Task: estimate the r2SCAN+U+rVV10 result for tetragonal WOI₃ (space group P4₂/mnm).
Answer: m_h* (∥ c) 0.31 mₑ

Q: What does r2SCAN+rVV10 give for trigonal Cs₂YScSe₄ (space group P-3m1)?
A: The valence-band hole effective mass within the ab plane is 0.58 mₑ and the m_h* (∥ c) is 34 mₑ.